Simulation summary

rev-vdW-DF2 predicts that a sheet of TlGeF3 (P21/m) (2 layers thick) has a cleavage energy of 0.25 J m-2.
DFT (PBE) predicts that TlCrS2 (Cm) has a largest atom-resolved magnetic moment of 2.58 μB, a μ0M of 0.00 T and a min(E_non-FM) − EFM of -8 meV per magnetic atom. In experiments on TlCrS2 (phase not stated), the saturation moment per atom is 0.497 μB (powder, 3 K).